Computed values

formula & space group & system & method & remark & result \\
\hline
Mg7Mn5V4O16 & R3m & - & r2SCAN+U & - & bulk modulus B_0 168 GPa \\
Ca4AsPO & I4mm & - & AM05 & - & computed minimum direct band gap 1.369 eV \\
CrRhPtPd & P4mm & - & PBEsol & - & magnetic moment per atom 0.0 μ_B/atom \\
Co5RhPt2 & I4mm & - & r2SCAN+SOC & - & magneto-crystalline anisotropy energy density K_MCA -3.13 MJ/m³; E_MAE -0.40 meV per magnetic atom; magnetic polarization J (spin only) 1.38 T \\
ScZr3Ir2 & Pmc21 & - & r2SCAN & - & DOS at E_F with SOC 0.76 per eV per atom; cohesive energy with SOC 6.40 eV per atom \\
InSiS3 & P-31m, trigonal & - & HSE06 & - & computed E_g^dir 2.93 eV \\
HfZrSi2O8 & I-4 & +2.4% biaxial strain in the (001) plane, other dimensions held & HSE06+BSE & - & binding energy of the first direct exciton 0.929 eV; E_X (lowest bright state) 5.068 eV; n at 589 nm including e–h interaction 2.107 \\
Sn4RhRu & I4/mcm, tetragonal & - & r2SCAN & - & interband imaginary permittivity ε″ at 3 eV 15; interband imaginary permittivity ε″ at 5 eV 15 \\
AuAg3S2 & I4132, cubic & - & r2SCAN & - & Ag-projected mean phonon frequency 73 cm^-1; Au-projected mean phonon frequency 71 cm^-1; S-projected mean phonon frequency 217 cm^-1 \\
NbAu3 & P4/mmm & - & r2SCAN & - & volume-specific absorption cross-section σ_abs/V of a small sphere in H₂O (400–700 nm) 18 μm²/μm³; volume-specific absorption cross-section σ_abs/V of a small sphere in H₂O (700–1350 nm) 4.2 μm²/μm³ \\
AgTaP2O8 & C2/m, monoclinic & - & r2SCAN & has imaginary modes & largest imaginary phonon frequency -41 cm^-1; frequency of the highest phonon mode 1281 cm^-1; frequency of the highest longitudinal optical (LO) mode at the Γ point 1281 cm^-1 \\
Hg2MgS3 & Imm2, orthorhombic & - & r2SCAN & - & Kurtz–Perry effective second-harmonic generation coefficient d_KP 29.7 pm/V; largest second-harmonic generation d coefficient for all-parallel polarisations 40.8 pm/V; Miller's delta 0.176 pm/V \\